DFT results

| formula | symmetry | case | functional | result | lab value |
|---|---|---|---|---|---|
| ordered Mn2Ga0.5Al0.5 | #65 | - | HSEsol | lowest optical phonon at the zone centre (negative if imaginary) -424.6 cm⁻¹ | - |
| Hf2CAs | #194 | - | PBEsol | lowest optical phonon at the zone centre (negative if imaginary) 77.46 cm⁻¹; resistivity from phonons at 300 K (in the basal plane) 35.60 μΩ cm; resistivity from phonons at 300 K (along c) 54.79 μΩ cm; electron-phonon coupling constant λ 0.710; electrons' mean free path at 300 K 3.386 nm | - |
| Pt2CdAl | #123 | - | PBEsol | lowest optical phonon at the zone centre (negative if imaginary) 71.27 cm⁻¹; resistivity from phonons at 300 K (in the basal plane) 5.733 μΩ cm; resistivity from phonons at 300 K (along c) 4.151 μΩ cm; electron-phonon coupling constant λ 0.226; electrons' mean free path at 300 K 30.06 nm | - |
| Ag2AsS3 | Imm2 | - | MACE-MPA-0 (machine-learned potential) | lowest optical phonon at the zone centre (negative if imaginary) 39.78 cm⁻¹ | - |
| Ca2AuCu3 | #8 | - | PET-OMat-S (machine-learned potential) | lowest optical phonon at the zone centre (negative if imaginary) 71.55 cm⁻¹ | - |
| full-Heusler FeCo2Ga | - | - | SOGGA | lowest optical phonon at the zone centre (negative if imaginary) 225.5 cm⁻¹ | - |
| NbSnPt2Se8 | #10 | - | r²SCAN+rVV10 | lowest optical phonon at the zone centre (negative if imaginary) -92.92 cm⁻¹ | - |
| Ti3CrN4 | R-3m | - | SevenNet-0 (machine-learned potential) | lowest optical phonon at the zone centre (negative if imaginary) 71.15 cm⁻¹ | - |
| K4SiGeP4 | #23 | uniaxial strain ∥ [001]: -2% | r2SCAN | lowest optical phonon at the zone centre (negative if imaginary) 78.59 cm⁻¹; mean electronic relative permittivity 5.202; long-wavelength refractive index (mean over directions) 2.281 | - |
| Na2PbHgCl6 | R3 | +1.5% uniaxial strain along [1-100] | r2SCAN | lowest optical phonon at the zone centre (negative if imaginary) 51.19 cm⁻¹; mean electronic relative permittivity 3.508; long-wavelength refractive index (mean over directions) 1.873 | - |
| Ba2PtH4 | #139 | - | PBEsol | lowest optical phonon at the zone centre (negative if imaginary) 61.91 cm⁻¹; mean electronic relative permittivity 7.372; long-wavelength refractive index (mean over directions) 2.715 | - |
| Sn2Pt2S7Te | #8 | +1.8% shear, axes [001] and [010] | PET-MAD-S 1.6 (machine-learned potential) | lowest optical phonon at the zone centre (negative if imaginary) 70.16 cm⁻¹ | - |
| Nb6MoPt | Pm-3 | - | PBEsol | lowest optical phonon at the zone centre (negative if imaginary) 115.0 cm⁻¹; electron-phonon coupling constant λ 0.816; electrons' mean free path at 300 K 2.045 nm | - |
| MgSe2 | #166 | +2.4% equibiaxial strain in (0001) | PBEsol | lowest optical phonon at the zone centre (negative if imaginary) 78.58 cm⁻¹ | - |
| Zn2Hg4Se3S3 | P1 | on the lattice of Cd2Hg4Se3S3 | r2SCAN | lowest optical phonon at the zone centre (negative if imaginary) 25.37 cm⁻¹ | - |
| BaMgZrSe4 | P4/nbm | +2.4% biaxial strain in the (001) plane, other dimensions held | PBEsol | lowest optical phonon at the zone centre (negative if imaginary) 34.64 cm⁻¹; mean electronic relative permittivity 5.189; long-wavelength refractive index (mean over directions) 2.278; birefringence (extraordinary less ordinary index) -0.072 | - |
| CaAlGa3O7 | #1 | - | PBEsol | lowest optical phonon at the zone centre (negative if imaginary) 80.95 cm⁻¹ | - |
| kesterite AgCuZnSnSe4 | - | - | PBEsol | lowest optical phonon at the zone centre (negative if imaginary) 41.12 cm⁻¹; mean lattice thermal conductivity at 300 K 2.843 W/(m K); lattice thermal conductivity across the c axis at 300 K 2.898 W/(m K); lattice thermal conductivity along the c axis at 300 K 2.732 W/(m K); mean lattice thermal conductivity at 300 K with a single isotope of each element 2.860 W/(m K) | - |
| Ga7P2As2Sb3 | #160 | - | r2SCAN | lowest optical phonon at the zone centre (negative if imaginary) 32.02 cm⁻¹ | - |
| zirconium germanate | #65 | - | vdW-DF-cx | lowest optical phonon at the zone centre (negative if imaginary) 91.92 cm⁻¹ | - |
| monocalcium aluminate | #11 | uniaxial strain ∥ [100]: -1.2% | r2SCAN | lowest optical phonon at the zone centre (negative if imaginary) 161.4 cm⁻¹; mean electronic relative permittivity 3.078; long-wavelength refractive index (mean over directions) 1.754 | unstrained CaAl2O4 (P21/c): refractive index 1.643 (at 589 nm, single value) |
| InGa5Te3Se3 | Cm | -1% uniaxial strain along [010] | rVV10 | lowest optical phonon at the zone centre (negative if imaginary) 40.63 cm⁻¹ | - |
| Ti2CuB2 | #65 | - | HSE06 | lowest optical phonon at the zone centre (negative if imaginary) 190.2 cm⁻¹ | - |
| niobium disilicide | #63 | -1.2% equibiaxial strain in (001) | r2SCAN | lowest optical phonon at the zone centre (negative if imaginary) 105.6 cm⁻¹ | - |